orthorhombic Mg$_{3}$Pd$_{3}$Sn (Cmmm) by r²SCAN => abs. cross section per particle volume (small sphere in water, 400–700 nm) 31 μm²/μm³, abs. cross section per particle volume (small sphere in water, 700–1350 nm) 4.0 μm²/μm³
monoclinic Sr$_{2}$Ag$_{2}$Al (C2/m) by r²SCAN => abs. cross section per particle volume (small sphere in water, 400–700 nm) 32 μm²/μm³, abs. cross section per particle volume (small sphere in water, 700–1350 nm) 5.6 μm²/μm³
tetragonal GdTc$_{2}$P$_{2}$ (I4/mmm) by r²SCAN => abs. cross section per particle volume (small sphere in water, 400–700 nm) 15 μm²/μm³, abs. cross section per particle volume (small sphere in water, 700–1350 nm) 8.1 μm²/μm³
orthorhombic Pd$_{3}$ScO$_{6}$ (Cmmm) by r²SCAN => abs. cross section per particle volume (small sphere in water, 400–700 nm) 13 μm²/μm³, abs. cross section per particle volume (small sphere in water, 700–1350 nm) 2.9 μm²/μm³